Within r²SCAN+rVV10, NiMnSe4 [P2/m] is found to have a magnetic moment of 0.00 μB per formula unit.

Li$_{3}$Nb$_{6}$O$_{11}$ [P-3m1] was studied in r²SCAN, where its net moment per formula unit equals 3.0 μB.